Calculated properties

rhombohedral SrCaIn4O8 (space group R3m), temperature: 300 K; DFT (r2SCAN); κL along a 5.8 W m⁻¹ K⁻¹; κ_lat (b axis) 5.8 W m⁻¹ K⁻¹; κL,c 5.5 W m⁻¹ K⁻¹
hexagonal CoRu7 (space group P-6m2); DFT (r2SCAN); incompressibility 314 GPa
hexagonal NaHg2O2Cl (space group P6222); DFT (r2SCAN); hole eff. mass (ab plane) 3.0 mₑ; hole mass parallel to the c-axis 4.2 mₑ
monoclinic In2PSb (space group P21/m), (001) slab, 10.8 Å thin film; DFT (r2SCAN); electronic density of states near the Fermi level (within about 0.2 eV) 0.362 states/eV per atom
SrNiZn3 (space group Pm-3m); DFT (r2SCAN); unscreened Drude plasma frequency ħω_p 4.05 eV; lowest plasmon energy 12.33 eV; fraction of incident sunlight absorbed by an opaque specimen 50 %; visible light transmittance of a 10 nm film 26 %; average interband ε₂ between 800 and 2500 nm 9.6
orthorhombic FeB (space group Cmcm), uniaxially strained by +1% along [010]; PBEsol+DMFT; long-time d-shell moment in the paramagnet (maximum over sites) 0.805 μ_B; maximum short-time (τ = 0) d-shell moment 1.846 μ_B; mass enhancement m*/m 2.359
MgCr2Se4 (space group C2/m), temperature: 300; Boltzmann equation in r²SCAN (remark: without scattering by spins); average κL (r2SCAN, 300 K) 6.15 W m⁻¹ K⁻¹; smallest principal value of the lattice thermal conductivity tensor at 300 K from the Boltzmann transport equation with r²SCAN 2.92 W m⁻¹ K⁻¹; ratio of maximum to minimum directional lattice thermal conductivity at 300 K from the Boltzmann transport equation with the r2SCAN functional 3.07
monoclinic LuYSi2O7 (space group C2); DFT (r2SCAN); incompressibility 153 GPa